Simulation summary

When NiLa₂O₃F₂ (Cccm, No. 66) is calculated with r2SCAN+U, the field gradient Vzz (La) is 6.36 ×10²¹ V/m², the field gradient's asymmetry (La) is 0.79, the quadrupole coupling size (La) is 31.7 MHz, the highest NQR line (La) is 6.34 MHz, the field gradient Vzz (Ni) is 11.0 ×10²¹ V/m² and the field gradient's asymmetry (Ni) is 0.02.
When AlNi₂Tb₂ (Immm, No. 71) is calculated with r2SCAN, the field gradient Vzz (Ni) is 5.13 ×10²¹ V/m², the field gradient's asymmetry (Ni) is 0.10, the quadrupole coupling size (Ni) is 20.1 MHz, the highest NQR line (Ni) is 10.1 MHz, the field gradient Vzz (Al) is 1.88 ×10²¹ V/m² and the field gradient's asymmetry (Al) is 0.62.
We ran r2SCAN+rVV10 on V₂CoTe₆ (C2/m, No. 12) and found that its field gradient Vzz (Co) is -1.75 ×10²¹ V/m², its field gradient's asymmetry (Co) is 0.47, its quadrupole coupling size (Co) is 17.8 MHz, its highest NQR line (Co) is 3.72 MHz, its field gradient Vzz (V) is 3.78 ×10²¹ V/m² and its field gradient's asymmetry (V) is 0.33.
When VGaSe₃ (P2₁/m, No. 11) is calculated with r2SCAN+rVV10, the field gradient Vzz (Ga) is 12.2 ×10²¹ V/m², the field gradient's asymmetry (Ga) is 0.35, the quadrupole coupling size (Ga) is 50.3 MHz, the highest NQR line (Ga) is 25.6 MHz, the field gradient Vzz (V) is 3.92 ×10²¹ V/m² and the field gradient's asymmetry (V) is 0.10.
When Pb₂TlNaCl₆ (R3, No. 146) is calculated with r2SCAN+rVV10, the field gradient Vzz (Na) is 0.156 ×10²¹ V/m², the field gradient's asymmetry (Na) is 0.00, the quadrupole coupling size (Na) is 0.391 MHz, the highest NQR line (Na) is 0.196 MHz, the field gradient Vzz (Tl) is 6.65 ×10²¹ V/m² and the field gradient's asymmetry (Tl) is 0.00.
When ScYCS (R3m, No. 160) is calculated with r2SCAN, the field gradient Vzz (C) is 0.26 ×10²¹ V/m², the field gradient's asymmetry (C) is 0.00, the field gradient Vzz (S) is 1.10 ×10²¹ V/m², the field gradient's asymmetry (S) is 0.00, the quadrupole coupling size (S) is 1.84 MHz and the highest NQR line (S) is 0.921 MHz.
We ran r2SCAN on MgPd6Te (P4/mmm) and found that its field gradient Vzz (Mg) is -0.42 ×10²¹ V/m², its field gradient's asymmetry (Mg) is 0.00, its quadrupole coupling size (Mg) is 2.00 MHz, its highest NQR line (Mg) is 0.601 MHz, its field gradient Vzz (Te) is -1.04 ×10²¹ V/m² and its field gradient's asymmetry (Te) is 0.00.
We ran r2SCAN on Ba₅Sb (C2/m, No. 12) and found that its field gradient Vzz (Sb) is -11.0 ×10²¹ V/m², its field gradient's asymmetry (Sb) is 0.56, its quadrupole coupling size (Sb) is 144 MHz and its highest NQR line (Sb) is 41.0 MHz.
We ran r2SCAN+U on KPuO2(CO3) (P63/mmc) and found that its field gradient Vzz (K) is 0.33 ×10²¹ V/m², its field gradient's asymmetry (K) is 0.00, its quadrupole coupling size (K) is 0.484 MHz, its highest NQR line (K) is 0.242 MHz, its field gradient Vzz (C) is 2.89 ×10²¹ V/m² and its field gradient's asymmetry (C) is 0.00.
When NpCa₂Na₃S₆ (C2/m, No. 12) is calculated with r2SCAN, the field gradient Vzz (Ca) is 0.85 ×10²¹ V/m², the field gradient's asymmetry (Ca) is 0.04, the quadrupole coupling size (Ca) is 0.837 MHz and the highest NQR line (Ca) is 0.179 MHz.
When dicobalt nitride (Pnnm, No. 58) is calculated with r2SCAN, the field gradient Vzz (Co) is -4.61 ×10²¹ V/m², the field gradient's asymmetry (Co) is 0.56, the quadrupole coupling size (Co) is 46.9 MHz, the highest NQR line (Co) is 9.71 MHz, the field gradient Vzz (N) is 0.60 ×10²¹ V/m² and the field gradient's asymmetry (N) is 0.37.
We ran r2SCAN+rVV10 on Rb2SiBrCl5 (I4mm) and found that its field gradient Vzz (Rb) is -0.93 ×10²¹ V/m², its field gradient's asymmetry (Rb) is 0.00, its quadrupole coupling size (Rb) is 3.00 MHz, its highest NQR line (Rb) is 1.50 MHz, its field gradient Vzz (Si) is 0.29 ×10²¹ V/m² and its field gradient's asymmetry (Si) is 0.00.
When Al₁₀Ir₂Ca (Cmcm, No. 63) is calculated with r2SCAN, the field gradient Vzz (Ca) is -0.64 ×10²¹ V/m², the field gradient's asymmetry (Ca) is 0.79, the quadrupole coupling size (Ca) is 0.630 MHz and the highest NQR line (Ca) is 0.126 MHz.
We ran r2SCAN on Ir₄MgY (F4̄3m, No. 216) and found that its field gradient Vzz (Y) is 0.00 ×10²¹ V/m² and its field gradient Vzz (Mg) is 0.00 ×10²¹ V/m².
When CrScNa₂S₄ (P2/m, No. 10) is calculated with r2SCAN, the field gradient Vzz (Sc) is 0.68 ×10²¹ V/m², the field gradient's asymmetry (Sc) is 0.86, the quadrupole coupling size (Sc) is 3.63 MHz, the highest NQR line (Sc) is 0.716 MHz, the field gradient Vzz (Cr) is 0.75 ×10²¹ V/m² and the field gradient's asymmetry (Cr) is 0.41.
We ran r2SCAN on In₅Ag₂Ba (Immm, No. 71) and found that its field gradient Vzz (Ba) is 3.48 ×10²¹ V/m², its field gradient's asymmetry (Ba) is 0.42, its quadrupole coupling size (Ba) is 19.8 MHz, its highest NQR line (Ba) is 10.2 MHz, its field gradient Vzz (Ag) is 2.32 ×10²¹ V/m² and its field gradient's asymmetry (Ag) is 0.72.
We ran r2SCAN on PdRhSr₂H₆ (I4/mmm, No. 139) and found that its field gradient Vzz (Sr) is -0.50 ×10²¹ V/m², its field gradient's asymmetry (Sr) is 0.00, its quadrupole coupling size (Sr) is 3.70 MHz, its highest NQR line (Sr) is 0.617 MHz, its field gradient Vzz (Pd) is 2.59 ×10²¹ V/m² and its field gradient's asymmetry (Pd) is 0.00.
We ran r2SCAN on PdAgSe₂ (R3̄m, No. 166) and found that its field gradient Vzz (Ag) is -1.31 ×10²¹ V/m², its field gradient's asymmetry (Ag) is 0.00, its field gradient Vzz (Se) is 1.52 ×10²¹ V/m² and its field gradient's asymmetry (Se) is 0.00.
When AuFeO₄ (I4₁md, No. 109) is calculated with r2SCAN+U, the field gradient Vzz (Fe) is 4.79 ×10²¹ V/m² and the field gradient's asymmetry (Fe) is 0.31.
When BiRhSr₂N (P4/mmm, No. 123) is calculated with r2SCAN+rVV10, the field gradient Vzz (Bi) is 59.5 ×10²¹ V/m², the field gradient's asymmetry (Bi) is 0.00, the quadrupole coupling size (Bi) is 607 MHz, the highest NQR line (Bi) is 101 MHz, the field gradient Vzz (N) is -5.69 ×10²¹ V/m² and the field gradient's asymmetry (N) is 0.00.
We ran r2SCAN on GaAsO₃ (Pcca, No. 54) and found that its field gradient Vzz (Ga) is -6.48 ×10²¹ V/m², its field gradient's asymmetry (Ga) is 0.67, its quadrupole coupling size (Ga) is 26.8 MHz, its highest NQR line (Ga) is 14.4 MHz, its field gradient Vzz (As) is -26.7 ×10²¹ V/m² and its field gradient's asymmetry (As) is 0.63.
When Y2Hf2O5Se2 (I4/mmm) is calculated with r2SCAN, the field gradient Vzz (Se) is -0.10 ×10²¹ V/m² and the field gradient's asymmetry (Se) is 0.00.
When Ca3In2As4 (Pnnm) is calculated with r2SCAN+rVV10, the field gradient Vzz (In) is -2.94 ×10²¹ V/m², the field gradient's asymmetry (In) is 0.71, the quadrupole coupling size (In) is 54.9 MHz and the highest NQR line (In) is 8.76 MHz.
We ran r2SCAN+U on WScSr₂O₆ (P2₁/c, No. 14) and found that its field gradient Vzz (Sr) is -3.97 ×10²¹ V/m², its field gradient's asymmetry (Sr) is 0.72, its quadrupole coupling size (Sr) is 29.3 MHz, its highest NQR line (Sr) is 4.67 MHz, its field gradient Vzz (Sc) is 2.75 ×10²¹ V/m² and its field gradient's asymmetry (Sc) is 0.41.
When Zn₇Au₄Ag (P1̄, No. 2) is calculated with r2SCAN, the field gradient Vzz (Ag) is -11.0 ×10²¹ V/m² and the field gradient's asymmetry (Ag) is 0.76.
We ran r2SCAN on RuCo₃Y₂ (R3̄m, No. 166) and found that its field gradient Vzz (Y) is 1.91 ×10²¹ V/m², its field gradient's asymmetry (Y) is 0.00, its field gradient Vzz (Co) is -2.92 ×10²¹ V/m², its field gradient's asymmetry (Co) is 0.89, its quadrupole coupling size (Co) is 29.6 MHz and its highest NQR line (Co) is 5.81 MHz.
When PdCoY₂ (P4/mmm, No. 123) is calculated with r2SCAN, the field gradient Vzz (Y) is 0.94 ×10²¹ V/m², the field gradient's asymmetry (Y) is 0.00, the field gradient Vzz (Co) is 1.16 ×10²¹ V/m², the field gradient's asymmetry (Co) is 0.00, the quadrupole coupling size (Co) is 11.8 MHz and the highest NQR line (Co) is 2.52 MHz.
We ran r2SCAN+rVV10 on PSeAt (P2₁/c, No. 14) and found that its field gradient Vzz (P) is -7.83 ×10²¹ V/m², its field gradient's asymmetry (P) is 0.13, its field gradient Vzz (Se) is -41.9 ×10²¹ V/m², its field gradient's asymmetry (Se) is 0.57, its field gradient Vzz (At) is 190 ×10²¹ V/m² and its field gradient's asymmetry (At) is 0.12.
We ran r2SCAN on ZnPd₈Ca₃ (R3m, No. 160) and found that its field gradient Vzz (Zn) is -1.92 ×10²¹ V/m², its field gradient's asymmetry (Zn) is 0.00, its quadrupole coupling size (Zn) is 5.67 MHz and its highest NQR line (Zn) is 1.70 MHz.
We ran r2SCAN+U on NiMn₅O₁₀B₂ (Pmc2₁, No. 26) and found that its field gradient Vzz (Ni) is -4.20 ×10²¹ V/m², its field gradient's asymmetry (Ni) is 0.06, its quadrupole coupling size (Ni) is 16.4 MHz and its highest NQR line (Ni) is 8.23 MHz.
We ran r2SCAN+rVV10 on Ag3SiTe4 (I-42m) and found that its field gradient Vzz (Si) is 0.02 ×10²¹ V/m², its field gradient Vzz (Te) is 37.6 ×10²¹ V/m² and its field gradient's asymmetry (Te) is 0.09.
We ran r2SCAN+rVV10 on Bi₂HgBaK₂ (Pmc2₁, No. 26) and found that its field gradient Vzz (Ba) is 3.96 ×10²¹ V/m², its field gradient's asymmetry (Ba) is 0.07, its quadrupole coupling size (Ba) is 22.6 MHz and its highest NQR line (Ba) is 11.3 MHz.